Calculated properties

1. Sc2InGaN4 (R-3m): PET-OMAD-S (machine-learned potential) heat of formation -1.01 eV/atom
2. RhCuAl2 (Fm-3m): r2SCAN heat of formation -0.67 eV/atom
3. Ca5MgP4 (Pnma): r2SCAN+rVV10 heat of formation -1.29 eV/atom
4. Mg3PoSe2 (Imm2): r2SCAN+rVV10 heat of formation -1.19 eV/atom